[r2SCAN+rVV10] Bi₄TeS₅ in C2/m: total spin moment per formula unit = 0.00 μB
[r2SCAN] RbRu₂(P₂O₇)₂ in P1̄: magnetic moment = 0.00 μB/formula unit
[PBE] BeCrBO₄ in C2/m: magnetic moment = 0.00 μB/formula unit
[PBEsol] LaDyAl₂O₆ in R32 (remark: other calculations of this phase find no net moment): net magnetic moment = 5.0 μB/formula unit
[HSE06] ThHf₂O₆ in Pbcn: net magnetisation = 0.00 μB per formula unit
[PBEsol+U] CaMnF₆ in R3̄: net magnetic moment = 3.00 μB per formula unit
[r2SCAN] MgMnRu₃O₈ in P6₃mc: magnetic moment = 0.00 μB/formula unit
[r2SCAN+D4] LuSI in Pmmn: magnetic moment per formula unit = 0.00 μB